DFT results

* TiPd5Pt6 [Immm, no. 71]: r2SCAN titanium 3d density of states at the Fermi energy per eV per titanium atom 0.39, palladium 4d density of states at the Fermi energy per eV per palladium atom 1.14, platinum 5d density of states at the Fermi energy per eV per platinum atom 1.17
* V3Ni4Pt4 [Immm, no. 71]: r2SCAN vanadium 3d density of states at the Fermi energy per eV per vanadium atom 1.22, nickel 3d density of states at the Fermi energy per eV per nickel atom 1.24, platinum 5d density of states at the Fermi energy per eV per platinum atom 0.35
* Ti3NiO [Cmcm, no. 63]: r2SCAN titanium 3d density of states at the Fermi energy per eV per titanium atom 0.89, nickel 3d density of states at the Fermi energy per eV per nickel atom 0.56, oxygen 2p density of states at the Fermi energy per eV per oxygen atom 0.035
* BaZn2Ga6 [P4/mmm, no. 123]: r2SCAN barium 5d density of states at the Fermi energy per eV per barium atom 0.28, zinc 3d density of states at the Fermi energy per eV per zinc atom 0.009, gallium 4s density of states at the Fermi energy per eV per gallium atom 0.080, gallium 4p density of states at the Fermi energy per eV per gallium atom 0.26
* YMn4Si2 [Cmmm, no. 65]: r2SCAN yttrium 4d density of states at the Fermi energy per eV per yttrium atom 0.28, manganese 3d density of states at the Fermi energy per eV per manganese atom 0.39, silicon 3p density of states at the Fermi energy per eV per silicon atom 0.084
* Sn3Te2Se [Immm]: r2SCAN+rVV10 tin 5s density of states at the Fermi energy per eV per tin atom 0.001, tin 5p density of states at the Fermi energy per eV per tin atom 0.011, tellurium 5s density of states at the Fermi energy per eV per tellurium atom 0.002, tellurium 5p density of states at the Fermi energy per eV per tellurium atom 0.003, selenium 4p density of states at the Fermi energy per eV per selenium atom 0.002
* La2PdGe3 [Fmmm]: r2SCAN lanthanum 5d density of states at the Fermi energy per eV per lanthanum atom 0.99, lanthanum 4f density of states at the Fermi energy per eV per lanthanum atom 0.087, palladium 4d density of states at the Fermi energy per eV per palladium atom 0.24, germanium 4s density of states at the Fermi energy per eV per germanium atom 0.013, germanium 4p density of states at the Fermi energy per eV per germanium atom 0.27
* Ta2PtTe6 [C2/m, no. 12]: r2SCAN+rVV10 platinum 5d density of states at the Fermi energy per eV per platinum atom 0.14, tantalum 5d density of states at the Fermi energy per eV per tantalum atom 1.04, tellurium 5s density of states at the Fermi energy per eV per tellurium atom 0.009, tellurium 5p density of states at the Fermi energy per eV per tellurium atom 0.33
* Zr3Rh5Si2 [P4/mbm]: r2SCAN zirconium 4d density of states at the Fermi energy per eV per zirconium atom 0.88, rhodium 4d density of states at the Fermi energy per eV per rhodium atom 0.42, silicon 3p density of states at the Fermi energy per eV per silicon atom 0.30
* Nb9Mn2Ge8 [Pnma, no. 62]: r2SCAN niobium 4d density of states at the Fermi energy per eV per niobium atom 0.68, manganese 3d density of states at the Fermi energy per eV per manganese atom 0.45, germanium 4s density of states at the Fermi energy per eV per germanium atom 0.013, germanium 4p density of states at the Fermi energy per eV per germanium atom 0.10
* Sr2CuAg3Sn4 [P-4m2, no. 115]: r2SCAN strontium 4d density of states at the Fermi energy per eV per strontium atom 0.36, copper 3d density of states at the Fermi energy per eV per copper atom 0.15, silver 4d density of states at the Fermi energy per eV per silver atom 0.071, tin 5s density of states at the Fermi energy per eV per tin atom 0.062, tin 5p density of states at the Fermi energy per eV per tin atom 0.55
* Y2Pt9Cu [P4/mmm]: r2SCAN yttrium 4d density of states at the Fermi energy per eV per yttrium atom 0.36, platinum 5d density of states at the Fermi energy per eV per platinum atom 0.88, copper 3d density of states at the Fermi energy per eV per copper atom 0.47